crystal  space group  theory  result
Eu(BF4)Cl  #31  r2SCAN  magnetic moment at the Eu site 6.81 Bohr magnetons
K4VS4  #137  r2SCAN+rVV10  magnetic moment at the V site 0.88 Bohr magnetons
Ti2Ni9Ir  #12  r2SCAN  magnetic moment at the Ti site -0.14 Bohr magnetons; magnetic moment at the Ir site 0.17 Bohr magnetons
LaY2Cu  #99  r2SCAN  magnetic moment at the La site 0.08 Bohr magnetons
Ac6PuO12  #148  r2SCAN+U  magnetic moment at the Pu site 2.22 Bohr magnetons
CsSrMn2Br8  #147  r2SCAN+U+rVV10  magnetic moment at the Mn site 4.27 Bohr magnetons
Cr5Rh  #123  r2SCAN  magnetic moment at the Rh site 0.29 Bohr magnetons
Yb2Te4O11  C2/c  r2SCAN  magnetic moment at the Yb site 0.94 Bohr magnetons
KYbW2O8  C2/c  r2SCAN  magnetic moment at the Yb site 0.96 Bohr magnetons
Ti7Ni6  R-3m  r2SCAN  magnetic moment at the Ni site 0.11 Bohr magnetons
NaNiAl3Cl12  P21/c  r2SCAN+U+rVV10  magnetic moment at the Ni site 1.68 Bohr magnetons
Cs3Mg2PuBr9  #164  r2SCAN+rVV10  magnetic moment at the Pu site 5.49 Bohr magnetons
RbLiNpCl6  #163  r2SCAN+rVV10  magnetic moment at the Np site 2.86 Bohr magnetons
Ba2CaOsO6  #225  r2SCAN  magnetic moment at the Os site 0.90 Bohr magnetons; magnetic moment at the O site 0.07 Bohr magnetons
Cr2TiS4  #12  r2SCAN  magnetic moment at the Cr site 2.97 Bohr magnetons; magnetic moment at the Ti site 1.08 Bohr magnetons
Sc5HfIn2  #55  r2SCAN  magnetic moment at the Hf site 0.64 Bohr magnetons; magnetic moment at the In site -0.06 Bohr magnetons
Mn3NpO6F2  C2/m  r2SCAN+U  magnetic moment at the Np site 1.35 Bohr magnetons; magnetic moment at the F site 0.10 Bohr magnetons
Heusler Co2ZrSn  Fm-3m  r2SCAN  magnetic moment at the Co site 1.25 Bohr magnetons; magnetic moment at the Zr site -0.18 Bohr magnetons
Ba2AgIrO6  Fm-3m  r2SCAN  magnetic moment at the Ag site 0.38 Bohr magnetons; magnetic moment at the Ir site 1.08 Bohr magnetons; magnetic moment at the O site 0.24 Bohr magnetons
Rb7ZrP4  #31  r2SCAN+rVV10  magnetic moment at the Zr site -0.05 Bohr magnetons
NaAgPuCl5  C2/c  r2SCAN+rVV10  magnetic moment at the Pu site 4.70 Bohr magnetons
MnFeNiAl  F-43m  r2SCAN  magnetic moment at the Mn site 3.10 Bohr magnetons; magnetic moment at the Al site -0.06 Bohr magnetons
K3NiCl6  #128  r2SCAN+U+rVV10  magnetic moment at the Ni site 1.14 Bohr magnetons
Cr2Fe5SiB2  #127  r2SCAN  magnetic moment at the Cr site 2.62 Bohr magnetons
CaCu5-type ThCo5  -  r2SCAN  magnetic moment at the Th site -0.31 Bohr magnetons
CeFeSb2  #12  r2SCAN  magnetic moment at the Ce site -0.95 Bohr magnetons; magnetic moment at the Fe site 3.07 Bohr magnetons
Pb2MgReO6  Fm-3m  r2SCAN  magnetic moment at the Re site 0.48 Bohr magnetons
Sc4SnBiN  #63  r2SCAN  magnetic moment at the Sn site -0.05 Bohr magnetons; magnetic moment at the Bi site -0.04 Bohr magnetons; magnetic moment at the N site -0.05 Bohr magnetons
CoCmO3  R-3c  r2SCAN+U  magnetic moment at the Co site 0.09 Bohr magnetons; magnetic moment at the O site -0.03 Bohr magnetons
Fe2Ni7  #189  r2SCAN  magnetic moment at the Fe site 2.98 Bohr magnetons
Co2Sn3  #167  r2SCAN  magnetic moment at the Co site 0.93 Bohr magnetons
CsPuHCl6  #1  r2SCAN+U  magnetic moment at the Pu site 3.82 Bohr magnetons